According to r²SCAN+rVV10, ThGeTe in No. 139 has a real part of the dielectric function at 633 nm of 11 and an Im(ε) at 633 nm of 7.4. At the r2SCAN level, RuNb7 in No. 139 shows a real part of the dielectric function at 633 nm of -6.0 and an Im(ε) at 633 nm of 29. At the r2SCAN level, Ga6In2Mg in No. 191 shows a real part of the dielectric function at 633 nm of -42 and an Im(ε) at 633 nm of 15. At the r2SCAN level, WNb14Ta in No. 65 shows a real part of the dielectric function at 633 nm of -1.7 and an Im(ε) at 633 nm of 19. At the r2SCAN level, PtPd3La2Sb4 in No. 115 shows a real part of the dielectric function at 633 nm of 1.7 and an Im(ε) at 633 nm of 17. According to r2SCAN, Zn4MoHf5 in No. 123 has a real part of the dielectric function at 633 nm of 5.0 and an Im(ε) at 633 nm of 24. According to r2SCAN, V4Ti2C3P3 in No. 15 has a real part of the dielectric function at 633 nm of 2.1 and an Im(ε) at 633 nm of 20. At the r2SCAN level, SnInAg2Sr in No. 44 shows a real part of the dielectric function at 633 nm of 7.1 and an Im(ε) at 633 nm of 16.